Computed values

Cs2PbSnBr6 (P4/mmm) by GGA-PBE → volume of the unit cell 423.7 Å³, number of formula units Z 1
Ca$_{2}$SF$_{2}$ (P$\bar{3}$m1, no. 164) by HSE06 hybrid DFT → unit cell volume (Z = 1) 87.13 Å³
TlCrSn$_{2}$Se$_{6}$ (C2/m, no. 12) by r2SCAN+rVV10 → conventional cell volume 575.6 Å³, number of atoms in the cell 20
TiV$_{2}$C$_{2}$ (R$\bar{3}$m, no. 166) by r2SCAN+D3(BJ) → unit cell volume (hexagonal axes, Z = 3) 156.2 Å³
Na$_{3}$LiI$_{4}$ (Pm$\bar{3}$m, no. 221) by r2SCAN meta-GGA → unit cell volume 257.3 Å³, number of formula units Z 1
La$_{2}$CCl$_{2}$ (P$\bar{3}$m1, no. 164) by rVV10 → unit cell volume (Z = 1) 131.3 Å³
Na$_{2}$ThCl$_{6}$ (P$\bar{3}$1m, no. 162) by vdW-DF2 → volume of the conventional unit cell (Z = 1) 264.6 Å³
Ti$_{4}$O$_{5}$ (I4/m, no. 87) by r2SCAN+U → unit-cell volume 190.1 Å³, number of atoms in the cell 18
TiTaCu (P4/nmm) by r2SCAN meta-GGA → unit-cell volume 92.84 Å³, number of formula units Z 2
Al$_{5}$Ga$_{3}$N$_{4}$As$_{4}$ (R3m, no. 160) by GGA-PBEsol → volume of the conventional unit cell (hexagonal axes, 48 atoms) 771.9 Å³, volume per atom 16.08 Å³
TiRuO4 (Cmmm) by GGA-PBE → unit cell volume 129.7 Å³, number of formula units Z 2
CaFe$_{2}$S$_{4}$ (P$\bar{3}$m1, no. 164) by r2SCAN+rVV10 → cell volume (Z = 1) 152.8 Å³